First-principles data

* RbAgSe (P-6m2): r²SCAN+rVV10 shifted to the HSE06 gap calculated onset–gap separation (E<sub>onset</sub> − E<sub>gap</sub>) 0.14 eV, energy at which direct absorption first reaches 10 per micrometre 2.12 eV, α at 589 nm (direct transitions only) 9.9 per μm, ideal solar cell efficiency for a 0.5 μm thick absorber with direct absorption only 27.8 %
* NiNa<sub>4</sub>TeO<sub>6</sub> (P-1, No. 2): r²SCAN+U E<sub>VBM</sub> − E<sub>VBM</sub>(opposite spin) 0.49 eV, conduction band edge splitting ΔE<sub>c</sub> between spin channels 0.07 eV
* Ga<sub>4</sub>MnZnSe<sub>8</sub> (P-4, No. 81), T/K = 600: r²SCAN+rVV10 phonon frequency below which 50% of the heat is carried 37 cm-1, phonon frequency below which 90% of the heat is carried 71 cm-1
* Mg<sub>2</sub>TeS (P3m1, No. 156): r²SCAN+rVV10 energy above hull (E<sub>hull</sub>) 91 meV per atom, atomisation energy per atom 3.58 eV per atom, theoretical density 3.14 g/cm3, energy of formation including the spin-orbit interaction -1.269 eV per atom